[r2SCAN+rVV10] TlHgRbTe (space group No. 216): conventional cell volume (Z = 4) = 553.3 Å³, volume per atom = 34.58 Å³
[r2SCAN] Bi2CsF7 (space group No. 166): conventional cell volume (hexagonal axes, 30 atoms) = 555.0 Å³, volume per atom = 18.50 Å³
[r2SCAN] Gd4Si2Bi (space group No. 122): conventional cell volume (Z = 4) = 748.7 Å³, volume per atom = 26.74 Å³
[PBE] CsO3Cl (space group Pmn21): conventional cell volume = 212.9 Å³, number of formula units Z = 2
[GFN1-xTB (tight binding)] hcp Ru (space group P63/mmc): conventional cell volume = 28.13 Å³, number of atoms in the cell = 2, volume per atom = 14.07 Å³
[rSCAN] GaMoW (space group No. 107): conventional cell volume = 91.97 Å³, number of formula units Z = 2
[PBEsol] AuGaS2 (space group R-3m): conventional cell volume (hexagonal axes) = 237.7 Å³, number of atoms in the cell = 12
[PBEsol] Cu5Ni4Co (space group No. 187) (remark: doubtful): conventional cell volume (Z = 1) = 107.3 Å³
[OFR2] MnTa4 (space group No. 87): conventional cell volume = 163.4 Å³, number of atoms in the cell = 10
[PBEsol] MoGe2 (space group Fddd) (remark: doubtful: it relaxed to a cell whose proportions differ from the given one's by over 8%): conventional cell volume = 357.4 Å³, number of atoms in the cell = 24
[r2SCAN+U] BiMnO(AsO4) (space group C2/c): conventional cell volume = 433.6 Å³, number of atoms in the cell = 32
[r2SCAN] Mo3CsS3 (space group No. 176): conventional cell volume = 339.8 Å³, number of atoms in the cell = 14, volume per atom = 24.27 Å³
[PBEsol] Pd2S (space group No. 194): conventional cell volume = 92.56 Å³, number of formula units Z = 2
[PBEsol] ordered Hg0.5Zn0.5S0.5Se0.5 (space group No. 160): conventional cell volume (hexagonal axes) = 285.8 Å³, number of atoms in the cell = 12
[r2SCAN] Zn2HgPb2Se5 (space group No. 160): conventional cell volume (hexagonal axes, Z = 3) = 887.0 Å³
[r2SCAN+rVV10] SnSi6C2Ge5 (space group No. 160): conventional cell volume (hexagonal axes) = 788.5 Å³, number of formula units Z = 3
[MACE-MPA-0 (machine-learned potential)] Pd2Te3 (space group P-3m1): conventional cell volume = 241.7 Å³, number of atoms in the cell = 10, volume per atom = 24.17 Å³
[revTPSS] GaAgBe2Se4 (space group No. 121): conventional cell volume = 332.2 Å³, number of formula units Z = 2, volume per atom = 20.76 Å³
[r2SCAN+D4] wurtzite LiBr (space group P63mc): conventional cell volume (4 atoms) = 98.80 Å³
[r2SCAN+D3(BJ)] SrBaO4 (space group No. 65): conventional cell volume = 182.3 Å³, number of formula units Z = 2
[r2SCAN+rVV10] AgKRb2O (space group No. 123): conventional cell volume = 160.7 Å³, number of formula units Z = 1, volume per atom = 32.13 Å³
[r2SCAN] WMo7 (space group R-3m): conventional cell volume (hexagonal axes) = 752.6 Å³, number of atoms in the cell = 48
[PBEsol] Heusler Ni2MnSb (space group Fm-3m): conventional cell volume (Z = 4) = 212.3 Å³
[LDA] ordered Mg0.75Zn0.25O (space group No. 221): conventional cell volume = 73.69 Å³, number of atoms in the cell = 8